DFT results

monoclinic Ag<sub>2</sub>Au<sub>2</sub>Bi (space group C2/m, no. 12)
functional: r²SCAN
optical absorption per unit volume of a small spherical particle in water between 400 and 700 nm: 16 μm²/μm³
optical absorption per unit volume of a small spherical particle in water between 700 and 1350 nm: 3.4 μm²/μm³

tetragonal Fr<sub>2</sub>ScF<sub>5</sub> (space group P4/mmm, no. 123)
functional: r²SCAN
cell volume per atom: 24 A^3/atom

monoclinic Cs<sub>4</sub>ThO<sub>4</sub> (space group C2/m, no. 12)
functional: HSE06
theoretical band gap: 3.1 eV

monoclinic CsNa<sub>2</sub>Te<sub>2</sub> (space group P2<sub>1</sub>/m, no. 11)
functional: r²SCAN+rVV10
fraction of daylight transmitted by a 10-nm-thick film: 90 %
hyperbolic bandwidth: 1.09 eV
mean imaginary dielectric constant ε₂ due to interband transitions at wavelengths of 800 to 2500 nm: 0.08

cubic GaAs(111)A on a rhombohedral RbSmO<sub>2</sub>(10-14) substrate, lattice match 2
functional: r²SCAN+rVV10
work of interfacial separation: 0.867 J m⁻²
closest atomic contact across the interface: 1.95 angstrom
interface dipole Δ: 2.72 eV

tetragonal Fe<sub>3</sub>CoPd<sub>12</sub> (space group P4/mmm, no. 123)
functional: r²SCAN
cell volume per atom: 14 A^3/atom

orthorhombic Cs<sub>2</sub>PdSe<sub>2</sub> (space group Immm, no. 71)
functional: WC
theoretical E<sub>g</sub>^dir: 1.272 eV

orthorhombic BN (space group Fmm2, no. 42)
functional: r²SCAN+rVV10
hole effective mass along the c axis: 0.67 m₀
a-axis hole effective mass: 0.83 m₀
b-axis hole effective mass: 1.9 m₀

Y2Rh3Ga (space group R-3m)
functional: r²SCAN
optical absorption per unit volume of a small spherical particle in water between 400 and 700 nm: 14 μm²/μm³
optical absorption per unit volume of a small spherical particle in water between 700 and 1350 nm: 3.9 μm²/μm³

RuAuSb6 (space group C2/m)
functional: r²SCAN+rVV10
electric field gradient V<sub>zz</sub> at Ru: 2.23 ×10²¹ V/m²
electric field gradient asymmetry η at the ruthenium nucleus: 0.43
absolute value of the nuclear quadrupole coupling constant of ruthenium: 24.8 MHz
max. NQR freq. (Ru): 7.19 MHz

orthorhombic Al<sub>3</sub>BAs<sub>3</sub>Sb (space group Amm2, no. 38)
functional: PBEsol
remark: doubtful
CBM effective mass: 0.19 m₀

tetragonal CuIn<sub>3</sub>P<sub>2</sub>S<sub>2</sub> (space group P-4m2, no. 115)
functional: r²SCAN
298 K rms displacement ⟨u_c²⟩^(1/2) of sulfur atoms: 0.097 angstrom
rms displacement of S perpendicular to c at 298 K: 0.096 angstrom

rhombohedral Pb<sub>2</sub>CdUS<sub>6</sub> (space group R3, no. 146)
functional: r²SCAN+rVV10 shifted to the HSE06 gap
refractive index extrapolated to infinite wavelength: 2.91
optical permittivity ε<sub>opt</sub>: 8.46
n(589 nm): 3.52
birefringence in the long-wavelength limit: 0.122
birefringence at a wavelength of 589 nm: 0.199
direct absorption edge (α = 1 μm⁻¹): 2.01 eV

trigonal Ti<sub>3</sub>MoAl<sub>2</sub> (space group P-3m1, no. 164), uniaxial [0001] strain of +1.5%, laterally clamped
functional: PBEsol
energy relative to the unstrained structure: 2.945 meV/atom
uniaxial tensile stress (negative in compression): 3.959 GPa

tetragonal Pd<sub>2</sub>Pt<sub>9</sub>Sb (space group P4/mmm, no. 123)
functional: r²SCAN
density of states at the Fermi level: 1.27 per eV per atom

fergusonite LaNbO4 (space group C2/c), +1.2% biaxial strain in the (001) plane
functional: PET-OMAD-S (machine-learned potential)
energy relative to the unstrained structure: 1.723 meV/atom
mean in-plane normal stress in the tension-positive convention: 1.569 GPa

monoclinic Am<sub>3</sub>SbO<sub>3</sub> (space group C2/m, no. 12)
functional: r²SCAN
number of electrons in occupied 6d states per Am atom: 1.4
centroid of the occupied Am 6d PDOS (E<sub>F</sub> = 0): -4.03 eV
number of electrons in occupied 5f states per Am atom: 6.4
centroid of the occupied Am 5f PDOS (E<sub>F</sub> = 0): -0.83 eV
number of electrons in occupied 5s states per Sb atom: 1.4
centroid of the occupied Sb 5s PDOS (E<sub>F</sub> = 0): -8.83 eV

hexagonal TmAgSn (space group P-62m, no. 189)
functional: r²SCAN
electric field gradient V<sub>zz</sub> at Ag: -0.82 ×10²¹ V/m²
electric field gradient asymmetry η at the silver nucleus: 0.01

Pt3CuZn6 (space group P21/m)
functional: r²SCAN
N_5d(E<sub>F</sub>) of Pt in states/(eV·Pt atom): 0.23
N_3d(E<sub>F</sub>) of Cu in states/(eV·Cu atom): 0.097
N_3d(E<sub>F</sub>) of Zn in states/(eV·Zn atom): 0.008

Ta3Zr5 (space group P4/mmm), on the lattice of Ta3Nb5
functional: AM05
N(E) within ~0.2 eV of E<sub>F</sub>: 1.510 states/eV per atom

Ba2YNbO6 (space group I4/m), electrons
functional: r²SCAN with spin–orbit coupling
Seebeck coefficient S at T = 900 K and doping concentration 1e+18 cm⁻³: -775 μV/K
Seebeck coefficient S at T = 900 K and doping concentration 1e+19 cm⁻³: -577 μV/K
Seebeck coefficient S at T = 900 K and doping concentration 1e+20 cm⁻³: -378 μV/K
Seebeck coefficient S at T = 900 K and doping concentration 1e+21 cm⁻³: -183 μV/K

monoclinic MgZn<sub>2</sub>Te<sub>3</sub> (space group Cc, no. 9), (010) face, outermost layer ZnTe, subsurface ZnTe, from the bulk band edges
functional: HSE06
E<sub>vac</sub> − E<sub>CBM</sub>: 3.4 eV

tetragonal Ca<sub>2</sub>IrO<sub>4</sub> (space group I4<sub>1</sub>/acd, no. 142)
functional: r²SCAN
avg. Bader vol. (Ca): 12.0 Å³
avg. Bader vol. (Ir): 11.7 Å³
avg. Bader vol. (O): 13.1 Å³

In4GaP4As (space group I-4m2), at 0.5 GPa
functional: HSE06
wavenumber of the lowest-lying optical phonon at the Brillouin zone centre (negative if imaginary): 50.73 cm⁻¹

Ba2Cu2US5 (space group C2/m)
functional: r²SCAN and HSE06
integrated IR intensity (strongest peak): 1042 km/mol
total IR intensity: 2989 km/mol
wavenumber of the highest-lying longitudinal polar phonon: 342 cm⁻¹

cubic Hf<sub>6</sub>Os<sub>7</sub>Al<sub>16</sub> (space group Fm-3m, no. 225)
functional: r²SCAN
optical absorption per unit volume of a small spherical particle in water between 400 and 700 nm: 19 μm²/μm³
optical absorption per unit volume of a small spherical particle in water between 700 and 1350 nm: 5.9 μm²/μm³

melt-quenched amorphous Zr<sub>18.18</sub>Al<sub>18.18</sub>O<sub>63.64</sub>, Nb<sub>Zr</sub> defect, arithmetic mean over sites
functional: HSE06
remark: this method failed its lab check; a learned potential made the glass
U_eff = E(q+1) + E(q−1) − 2E(q) at q = 0: 0.80 eV

a-Hf<sub>0.7</sub>Ga<sub>0.3</sub>O<sub>1.35</sub>N<sub>0.34</sub> on 4H-SiC
functional: dielectric-dependent PBE0
remark: a learned potential made the glass
theoretical gate dielectric bandgap: 4.590 eV

tetragonal ErMn<sub>2</sub>Si<sub>2</sub> (space group I4/mmm, no. 139)
functional: r²SCAN
magnetization M: 1.4 Bohr magnetons per atom

orthorhombic CuNbS<sub>3</sub> (space group Pnma, no. 62), Nb<sub>i</sub> defect
functional: r²SCAN with HSE06 band edges
remark: further charges may be stable
zero-phonon line energy E<sub>ZPL</sub> for capture of a hole by the defect with charge +3: 0.52 eV
Franck–Condon shift for hole capture at charge +3: 0.27 eV

monoclinic Ca<sub>3</sub>CdBr<sub>6</sub>Cl<sub>2</sub> (space group C2/m, no. 12)
functional: r²SCAN+rVV10
mean Bader effective charge Q<sub>B</sub> of Ca: 1.58 e
mean Bader effective charge Q<sub>B</sub> of Cd: 1.10 e
mean Bader effective charge Q<sub>B</sub> of Br: -0.70 e
mean Bader effective charge Q<sub>B</sub> of Cl: -0.82 e

triclinic ordered Sn<sub>0.5</sub>Ge<sub>0.4375</sub>Si<sub>0.0625</sub> (space group P1, no. 1)
functional: PBEsol
N(E) within ~0.4 eV of E<sub>F</sub>: 0.137 states/eV per atom